DFT results

Task: estimate the PET-OMAD-S (machine-learned potential) result for BaRhO3 (P63/mmc).
Answer: unit cell volume 139.6 Å³ and number of atoms in the cell 10

Task: estimate the HSEsol result for SnCd4Mg11Te16 (I-42m, tetragonal).
Answer: unit cell volume 2179 Å³ and number of atoms in the cell 64

Q: What does r2SCAN meta-GGA give for TiCaO3 (Pca21, orthorhombic)?
A: The unit cell volume is 901.6 Å³ and the number of formula units Z is 16.

Q: What does GGA-PBEsol give for Ir3Fe (Pm-3m, cubic)?
A: The unit cell volume (Z = 1) is 52.58 Å³.

Task: estimate the GGA-PBEsol result for InIrZrMg (F-43m, cubic).
Answer: unit cell volume (Z = 4) 282.0 Å³ and volume per atom 17.62 Å³

Task: estimate the r2SCAN meta-GGA result for TaAlC2 (I-42d).
Answer: unit cell volume (16 atoms) 211.4 Å³

Q: What does r2SCAN meta-GGA give for MoB3 (R-3m)?
A: The unit cell volume (hexagonal axes, 24 atoms) is 219.4 Å³.

Q: What does GGA-PBEsol give for GeSn3Si2N8 (Pm, monoclinic)?
A: The unit cell volume is 191.5 Å³ and the number of formula units Z is 1.

Q: What does GGA-PBEsol give for NiSe (P42/mmc, tetragonal)?
A: The unit cell volume (4 atoms) is 72.62 Å³.

Q: What does HSE06 hybrid DFT give for ZnCaBaP2 (Cmc21, orthorhombic)?
A: The unit cell volume (20 atoms) is 499.3 Å³.

Q: What does GGA-PBEsol give for Mn3HgTe4 (P-3m1, trigonal)?
A: The unit cell volume is 188.3 Å³ and the number of formula units Z is 1.

Q: What does HSE06 hybrid DFT give for TlOsCl6 (R-3m, rhombohedral)?
A: The unit cell volume (hexagonal axes, Z = 3) is 728.2 Å³.